Simulation summary

[DFT-r2SCAN] Sr4Pd5PtP6 [Immm, orthorhombic]: density of states at the Fermi energy including spin-orbit interaction = 0.31 per eV per atom
[DFT-r2SCAN] Mg3PtZn [Pmmn, orthorhombic]: density of states at the Fermi energy including spin-orbit interaction = 0.40 per eV per atom, binding energy per atom relative to free atoms (SOC included) = 2.80 eV atom⁻¹